Q: What does MS1 give for FrAlS2 [No. 15]?
A: The volume of the unit cell is 535.3 Å³ and the number of atoms in the cell is 16.

Task: estimate the r2SCAN+rVV10 result for Cs2K2BeP2 [No. 166].
Answer: unit cell volume (hexagonal axes) 754.3 Å³ and number of formula units Z 3

Task: estimate the r2SCAN result for Sc3Co2Zn [No. 123] (remark: not the ground state; doubtful).
Answer: unit-cell volume (6 atoms) 96.67 Å³

Task: estimate the r2SCAN+rVV10 result for Sr4Se3S [R-3m].
Answer: conventional cell volume (hexagonal axes) 710.9 Å³, number of formula units Z 3 and volume per atom 29.62 Å³

Task: estimate the r2SCAN result for K8Tl3Nb2O6F9 [No. 139].
Answer: unit cell volume (Z = 2) 1012 Å³ and volume per atom 18.08 Å³

Task: estimate the r2SCAN result for MoRu3P2 [No. 31].
Answer: unit cell volume (Z = 2) 159.1 Å³

Task: estimate the r2SCAN+D4 result for In2O3 [No. 12].
Answer: unit cell volume (Z = 6) 364.7 Å³

Q: What does GFN1-xTB (tight binding) give for CaTi2O4 [Cmcm]?
A: The unit cell volume (Z = 4) is 209.1 Å³.

Task: estimate the r2SCAN result for LiTc3Pd2 [No. 187].
Answer: unit cell volume 85.08 Å³ and number of atoms in the cell 6

Task: estimate the r2SCAN+rVV10 result for NbIr2Te6 [No. 12].
Answer: unit cell volume (18 atoms) 456.3 Å³

Task: estimate the r2SCAN result for NdTh5 [No. 123].
Answer: unit cell volume 195.2 Å³ and number of atoms in the cell 6

Q: What does r2SCAN give for ZnLaScO4 [No. 107]?
A: The cell volume (Z = 2) is 177.6 Å³.

Task: estimate the r2SCAN result for Ta2CoB5 [Cmcm].
Answer: unit cell volume 281.6 Å³, number of formula units Z 4 and volume per atom 8.800 Å³

Task: estimate the PBEsol result for MgH4O2I2 [C2/m].
Answer: unit cell volume 339.2 Å³ and number of formula units Z 2

Q: What does r2SCAN give for Ba24Pt3Ti20GeO72 [No. 156]?
A: The unit cell volume (Z = 1) is 1596 Å³ and the volume per atom is 13.30 Å³.

Task: estimate the LDA result for Nb2MoNi [P4/mmm].
Answer: unit cell volume 59.85 Å³ and number of atoms in the cell 4